Computed values

Task: estimate the r2SCAN result for Ca as a dilute alloying solute in rhombohedral yttrium zirconium nitride (YZrN2) (R-3m).
Answer: Ca solution enthalpy -1.88 eV, enthalpy of solution of Ca at saturation -0.11 eV and ΔV_rel(Ca) -0.2 Å^3